First-principles data

the Sr-Ag-In-Sn compound Sr2Ag3In4Sn (#115) was studied in DFT-r2SCAN, where its CIELAB lightness L* equals 80, its a* (CIELAB colour) equals -1, its colour coordinate b* equals 0.00 and its C* equals 1.
the Ca-Y-Mg compound CaYMg6 (#38) was studied in DFT-r2SCAN, where its CIELAB lightness L* equals 87, its a* (CIELAB colour) equals 1, its colour coordinate b* equals 6 and its C* equals 6.
strontium calcium tin nitride (Sr2CaSnN) (#123) was studied in r2SCAN+rVV10, where its CIELAB lightness L* equals 54, its a* (CIELAB colour) equals 9, its colour coordinate b* equals -7 and its C* equals 12.
palladium silicide (Pd2Si) (#166) was studied in DFT-r2SCAN, where its CIELAB lightness L* equals 78, its a* (CIELAB colour) equals -5, its colour coordinate b* equals 10 and its C* equals 11.
Within DFT-r2SCAN, the Sc-Mg compound Sc3Mg5 (#229) is found to have a CIELAB lightness L* of 78, an a* (CIELAB colour) of 5, a colour coordinate b* of 3 and a C* of 6.
Within r2SCAN+rVV10, Rb2ScSe3 (Cmcm) is found to have a CIELAB lightness L* of 59, an a* (CIELAB colour) of 8, a colour coordinate b* of 25 and a C* of 26.
Within DFT-r2SCAN, BaMg2AgZn (I4mm) is found to have a CIELAB lightness L* of 86, an a* (CIELAB colour) of -2, a colour coordinate b* of -4 and a C* of 5.
strontium aluminum hafnium oxide (Sr3Al2HfO9) (#164) was studied in DFT-r2SCAN, where its CIELAB lightness L* equals 19, its a* (CIELAB colour) equals 1, its colour coordinate b* equals -13 and its C* equals 13.
Within DFT-r2SCAN, the Sr-Au-Al compound SrAuAl3 (#107) is found to have a CIELAB lightness L* of 81, an a* (CIELAB colour) of 0.00, a colour coordinate b* of 4 and a C* of 4.
VCoAl5 (P4/mmm) was studied in DFT-r2SCAN, where its CIELAB lightness L* equals 75, its a* (CIELAB colour) equals 3, its colour coordinate b* equals 4 and its C* equals 5.
Within DFT-r2SCAN, Y8AsP4S3 (#166) is found to have a CIELAB lightness L* of 54, an a* (CIELAB colour) of -2, a colour coordinate b* of -9 and a C* of 9.
Within DFT-r2SCAN, Ca5MgIn4 (P4/mmm) is found to have a CIELAB lightness L* of 81, an a* (CIELAB colour) of 1, a colour coordinate b* of 1 and a C* of 2.
ErMg2 Laves phase was studied in DFT-r2SCAN, where its CIELAB lightness L* equals 75, its a* (CIELAB colour) equals 3, its colour coordinate b* equals -8 and its C* equals 9.
Within r2SCAN+rVV10, ordered Zr0.5Ti0.5Te2 (#10) is found to have a CIELAB lightness L* of 63, an a* (CIELAB colour) of 8, a colour coordinate b* of -3 and a C* of 8.
Within DFT-r2SCAN, the Ca-Al compound CaAl12 (#139) is found to have a CIELAB lightness L* of 94, an a* (CIELAB colour) of 0.00, a colour coordinate b* of 0.00 and a C* of 0.00.
Within DFT-r2SCAN, the Ni-Cd compound NiCd (#227) is found to have a CIELAB lightness L* of 82, an a* (CIELAB colour) of 3, a colour coordinate b* of 4 and a C* of 5.
Within DFT-r2SCAN, Pt12Zn3Ga (P4/mmm) is found to have a CIELAB lightness L* of 85, an a* (CIELAB colour) of -5, a colour coordinate b* of 2 and a C* of 5.
Within DFT-r2SCAN, tantalum niobium carbide (TaNb2C2) (#166) is found to have a CIELAB lightness L* of 78, an a* (CIELAB colour) of -1, a colour coordinate b* of 4 and a C* of 4.
Within DFT-r2SCAN, Ba2Ag7In (P-4m2) is found to have a CIELAB lightness L* of 86, an a* (CIELAB colour) of 1, a colour coordinate b* of 0.00 and a C* of 1.
the Zr-Cu-In-Ga compound ZrCuInGa (#47) was studied in DFT-r2SCAN, where its CIELAB lightness L* equals 76, its a* (CIELAB colour) equals -2, its colour coordinate b* equals -2 and its C* equals 3.
the Zr-Ir-Pd-Zn compound ZrIrPdZn (#216) was studied in DFT-r2SCAN, where its CIELAB lightness L* equals 71, its a* (CIELAB colour) equals 6, its colour coordinate b* equals 1 and its C* equals 6.
Within DFT-r2SCAN, the Ta-V-Mo compound TaV5Mo4 (#123) is found to have a CIELAB lightness L* of 81, an a* (CIELAB colour) of -2, a colour coordinate b* of 3 and a C* of 3.
Within DFT-r2SCAN, yttrium nickel rhodium silicide (Y3Ni2Rh2Si4) (#71) is found to have a CIELAB lightness L* of 74, an a* (CIELAB colour) of 0.00, a colour coordinate b* of 7 and a C* of 7.
the Ca-Y-In compound CaYIn2 (#225) was studied in DFT-r2SCAN, where its CIELAB lightness L* equals 83, its a* (CIELAB colour) equals -2, its colour coordinate b* equals -3 and its C* equals 4.
Within DFT-r2SCAN, the Mg-Ga-Sn compound Mg2Ga2Sn (#127) is found to have a CIELAB lightness L* of 95, an a* (CIELAB colour) of 1, a colour coordinate b* of 3 and a C* of 3.
Within DFT-r2SCAN, nickel rhodium silicide (NiRhSi) (#129) is found to have a CIELAB lightness L* of 74, an a* (CIELAB colour) of 0.00, a colour coordinate b* of 2 and a C* of 2.
zirconium nickel silicide (Zr2Ni3Si) (#194) was studied in DFT-r2SCAN, where its CIELAB lightness L* equals 81, its a* (CIELAB colour) equals -1, its colour coordinate b* equals 3 and its C* equals 3.
the Y-Ni-Cu-Al compound YNiCuAl (#160) was studied in DFT-r2SCAN, where its CIELAB lightness L* equals 79, its a* (CIELAB colour) equals -1, its colour coordinate b* equals 0.00 and its C* equals 1.
Within DFT-r2SCAN, the Mg-Pd-Zn compound Mg6PdZn (#139) is found to have a CIELAB lightness L* of 92, an a* (CIELAB colour) of 0.00, a colour coordinate b* of -1 and a C* of 1.
Within DFT-r2SCAN, lithium iridium germanide (LiIrGe) (#129) is found to have a CIELAB lightness L* of 76, an a* (CIELAB colour) of -4, a colour coordinate b* of -4 and a C* of 5.
Within DFT-r2SCAN, PrCr2Al20 (Fd-3m) is found to have a CIELAB lightness L* of 87, an a* (CIELAB colour) of 0.00, a colour coordinate b* of 4 and a C* of 4.
Within r2SCAN+rVV10, gold iridium telluride (AuIr2Te4) (#227) is found to have a CIELAB lightness L* of 70, an a* (CIELAB colour) of 4, a colour coordinate b* of -3 and a C* of 5.